Calculated properties

Hf$_{6}$AlP$_{2}$ (P-62m, no. 189) by r2SCAN → absorption cross section per unit volume of a small sphere in water from 400 to 700 nm 15 μm²/μm³, absorption cross section per unit volume of a small sphere in water from 700 to 1350 nm 3.1 μm²/μm³
MnBiAsO5 (P-1) by PBEsol → max. atomic spin moment m$_{s}$ 4.176 μ_B